At the HSE06 level, a K₂Be(SeO₄)₂·2H₂O(110) slab (space group P2₁/c) (outermost layer OH (out of O₃H₃), subsurface H (out of SeH), O (out of O₂H), OH (out of O₂H), Se (out of SeH), O₂H₂ (out of O₃H₃) and 2 O, from the bulk band edges) shows a conduction band minimum below the vacuum level of 2.5 eV.

According to HSEsol, a sheet of Sn2HfS6 (on the lattice of Sn2PtS6) has a conduction band minimum below the vacuum level of 5.3 eV.

At the r2SCAN level, a uranyl(VI) iodate(001) slab (space group P2₁/c) (outermost layer O, subsurface I, half a plane of O and O, from the bulk band edges) shows a conduction band minimum below the vacuum level of 4.5 eV.

According to r2SCAN, a Nd3 O7 Ta1(110) slab (space group C222₁) (outermost layer O, subsurface O and 2 O, from the bulk band edges) (remark: 4f levels left out) has a conduction band minimum below the vacuum level of 2.7 eV.

At the r2SCAN level, a Hf1 La2 Se5(011) slab (space group Pnma) (outermost layer La, subsurface Se, from the bulk band edges) shows a conduction band minimum below the vacuum level of 3.2 eV.

According to PBEsol+D3, an Ag1 C2 Na1(110) slab (space group P4/mmm) (13.1 Å thin film) has a conduction band minimum below the vacuum level of 3.8 eV.

At the HSE06 level, an Al1 O3 V1(001) slab (space group P2₁/m) (14.0 Å thin film) (remark: not the ground state) shows a conduction band minimum below the vacuum level of 4.3 eV.

At the r2SCAN level, a lanthanum aluminium oxide(121) slab (space group Imma) (outermost layer 2 O, subsurface O, from the bulk band edges) shows a conduction band minimum below the vacuum level of 2.5 eV.